* AgCsF₂ (Cmcm): r²SCAN mean Bader charge on cesium atoms 0.89 e, mean Bader charge on silver atoms 0.72 e, mean Bader charge on fluorine atoms -0.80 e